When Ti<sub>3</sub>InAl<sub>2</sub> in P4/mmm is calculated with r2SCAN, the convex hull distance ΔE<sub>hull</sub> is 4 meV per atom, the cohesive energy E<sub>c</sub> is 4.32 eV per atom, the total DOS at the Fermi energy is 0.72 per eV per atom, the bare Sommerfeld coefficient is 10.14 mJ/(mol K²) and the density is 5.08 g cm⁻³.
We ran r²SCAN+rVV10 on BaSc2Bi2O in P4/mmm and found that its convex hull distance ΔE<sub>hull</sub> is 24 meV per atom, its cohesive energy E<sub>c</sub> is 4.88 eV per atom, its total DOS at the Fermi energy is 0.15 per eV per atom, its bare Sommerfeld coefficient is 2.10 mJ/(mol K²), its density is 7.09 g cm⁻³ and its ΔH<sub>f</sub> (incl. SOC) is -1.773 eV per atom.
When TlCuOsBr<sub>6</sub> in P312 is calculated with r²SCAN+rVV10, the convex hull distance ΔE<sub>hull</sub> is 98 meV per atom, the cohesive energy E<sub>c</sub> is 3.04 eV per atom, the total DOS at the Fermi energy is 0.35 per eV per atom, the bare Sommerfeld coefficient is 7.47 mJ/(mol K²), the density is 5.82 g cm⁻³ and the ΔH<sub>f</sub> (incl. SOC) is -0.360 eV per atom.
We ran r2SCAN on Ag<sub>2</sub>PO<sub>4</sub> in Fddd and found that its convex hull distance ΔE<sub>hull</sub> is 0.0 meV per atom, its cohesive energy E<sub>c</sub> is 4.26 eV per atom, its total DOS at the Fermi energy is 0.26 per eV per atom, its bare Sommerfeld coefficient is 4.27 mJ/(mol K²) and its density is 5.75 g cm⁻³.
When Zr<sub>4</sub>NiGaN<sub>2</sub> in P-6m2 ((0001)-plane biaxial strain: +1.5%, cell clamped out of plane) is calculated with PBEsol+DMFT, the electronic specific heat coefficient is 19.624 mJ/(mol K²).
When Zr<sub>3</sub>AuIn<sub>2</sub> in P4/mmm is calculated with r2SCAN, the convex hull distance ΔE<sub>hull</sub> is 13 meV per atom, the cohesive energy E<sub>c</sub> is 4.69 eV per atom, the total DOS at the Fermi energy is 0.65 per eV per atom, the bare Sommerfeld coefficient is 9.18 mJ/(mol K²), the density is 9.19 g cm⁻³ and the ΔH<sub>f</sub> (incl. SOC) is -0.492 eV per atom.
We ran PBEsol+DMFT on Mo<sub>5</sub>NbRh<sub>2</sub> in P-4m2 (using the Ta<sub>5</sub>NbRh<sub>2</sub> cell parameters) and found that its electronic specific heat coefficient is 29.704 mJ/(mol K²).
When SrCu<sub>9</sub>Si<sub>2</sub> in I4<sub>1</sub>/amd is calculated with r2SCAN, the convex hull distance ΔE<sub>hull</sub> is 32 meV per atom, the cohesive energy E<sub>c</sub> is 3.98 eV per atom, the total DOS at the Fermi energy is 0.39 per eV per atom, the bare Sommerfeld coefficient is 11.2 mJ/(mol K²) and the density is 7.24 g cm⁻³.
We ran r2SCAN on Ni<sub>3</sub>Sn<sub>4</sub> with 3/9 of the Ni sublattice occupied by Cu and found that its volume change relative to the constituent elements is -10.6 %, its formation enthalpy is -0.172 eV/atom and its formation energy relative to competing phases is 0.0058 eV/atom.
When PdZn<sub>2</sub> in Cmm2 is calculated with r2SCAN, the convex hull distance ΔE<sub>hull</sub> is 4 meV per atom, the cohesive energy E<sub>c</sub> is 2.79 eV per atom, the total DOS at the Fermi energy is 0.17 per eV per atom, the bare Sommerfeld coefficient is 1.20 mJ/(mol K²) and the density is 9.39 g cm⁻³.
We ran r2SCAN on Ba<sub>2</sub>LaAg<sub>6</sub> in P6/mmm and found that its convex hull distance ΔE<sub>hull</sub> is 35 meV per atom, its cohesive energy E<sub>c</sub> is 3.06 eV per atom, its total DOS at the Fermi energy is 0.67 per eV per atom, its bare Sommerfeld coefficient is 14.13 mJ/(mol K²) and its density is 7.04 g cm⁻³.
We ran r2SCAN on Y<sub>4</sub>RhZn<sub>2</sub>Al in R-3m and found that its convex hull distance ΔE<sub>hull</sub> is 28 meV per atom, its cohesive energy E<sub>c</sub> is 4.09 eV per atom, its total DOS at the Fermi energy is 0.54 per eV per atom, its bare Sommerfeld coefficient is 10.24 mJ/(mol K²) and its density is 5.80 g cm⁻³.
We ran r2SCAN on Y2PdGa6 in P-3m1 and found that its convex hull distance ΔE<sub>hull</sub> is 43 meV per atom, its cohesive energy E<sub>c</sub> is 3.91 eV per atom, its total DOS at the Fermi energy is 0.38 per eV per atom, its bare Sommerfeld coefficient is 8.01 mJ/(mol K²) and its density is 7.03 g cm⁻³.
When monoclinic Cu2GeS3 in Cc is calculated with r²SCAN, harmonic, at constant volume, the constant-volume heat capacity at 298 K (r2SCAN, harmonic approximation) is 135.6 J/(mol K). Experimentally, it has a heat capacity of 151 J/(mol K) (300 K).
When AlNiPt2 in P4/mmm is calculated with PBEsol+DMFT, the electronic specific heat coefficient is 15.676 mJ/(mol K²).
We ran r²SCAN, harmonic on Sc<sub>6</sub>TeO<sub>12</sub> in R-3 and found that its ω<sub>upper</sub>/ω<sub>lower</sub> of the lowest phonon gap (r2SCAN, 1 if none) is 1.02, its zero-point energy E<sub>ZP</sub> from r2SCAN phonons is 71.9 meV per atom and its r²SCAN-calculated S<sub>vib</sub> at 298 K is 310 J/(mol K).